Simulation summary

| crystal | space group | theory | calculated E_g^dir (G0W0+SOC) [eV] | calculated minimum direct gap minus fundamental gap from G0W0 with spin-orbit coupling [eV] |
|---|---|---|---|---|
| MgSn(BO3)2 | R-3 | G₀W₀@r²SCAN (with r²SCAN's spin-orbit coupling added) | 7.10 | 0.07 |